Simulation summary

r2SCAN+U shifted to the HSE06 gap gives VW3(PO4)6 in P1 a long-wavelength refractive index of 1.88, an electronic dielectric constant of 3.55, a refractive index n (λ = 589 nm) of 1.97, a Δn(λ → ∞) of 0.047, a birefringence at 589 nm of 0.174 and a direct-transition absorption onset at α = 1 × 10⁴ cm⁻¹ of 1.63 eV.
r2SCAN+U shifted to the HSE06 gap gives FrMnFeF6 in Imma a long-wavelength refractive index of 1.62, an electronic dielectric constant of 2.62, a refractive index n (λ = 589 nm) of 1.74, a Δn(λ → ∞) of 0.068, a birefringence at 589 nm of 0.255 and a direct-transition absorption onset at α = 1 × 10⁴ cm⁻¹ of 1.98 eV.
r2SCAN+rVV10 shifted to the HSE06 gap predicts that K2CdBiH in P21/m has a long-wavelength refractive index of 2.80, an electronic dielectric constant of 7.84, a refractive index n (λ = 589 nm) of 3.72, a Δn(λ → ∞) of 0.640, a birefringence at 589 nm of 1.446 and a direct-transition absorption onset at α = 1 × 10⁴ cm⁻¹ of 1.26 eV.
r2SCAN shifted to the HSE06 gap gives FeON in I4/mmm a long-wavelength refractive index of 3.35, an electronic dielectric constant of 11.2, a Δn(λ → ∞) of 2.329, a birefringence at 589 nm of 7.095 and a direct-transition absorption onset at α = 1 × 10⁴ cm⁻¹ of 1.74 eV.
r2SCAN+rVV10 shifted to the HSE06 gap predicts that TlCa2PuCl8 in P2/m has a long-wavelength refractive index of 1.70, an electronic dielectric constant of 2.90, a refractive index n (λ = 589 nm) of 1.72, a Δn(λ → ∞) of 0.029, a birefringence at 589 nm of 0.030 and a constringence of 46.
r2SCAN shifted to the HSE06 gap predicts that SrLa2Sc2O7 in I4/mmm has a long-wavelength refractive index of 2.01, an electronic dielectric constant of 4.02, a refractive index n (λ = 589 nm) of 2.04, a Δn(λ → ∞) of 0.033, a birefringence at 589 nm of 0.033 and a constringence of 39.
r2SCAN shifted to the HSE06 gap gives Sr3CePu2N6 in C2/m a long-wavelength refractive index of 2.91, an electronic dielectric constant of 8.44, a refractive index n (λ = 589 nm) of 3.30, a Δn(λ → ∞) of 0.232, a birefringence at 589 nm of 1.184 and a direct-transition absorption onset at α = 1 × 10⁴ cm⁻¹ of 1.35 eV.
r2SCAN shifted to the HSE06 gap predicts that Mg3(BO3)F3 in P63/m has a long-wavelength refractive index of 1.49, an electronic dielectric constant of 2.22, a refractive index n (λ = 589 nm) of 1.50, a Δn(λ → ∞) of 0.023, a birefringence at 589 nm of 0.024 and a constringence of 93. Experiment gives Mg3(BO3)F3 (phase not stated) a refractive index of 1.4858 (at 589 nm, least principal value).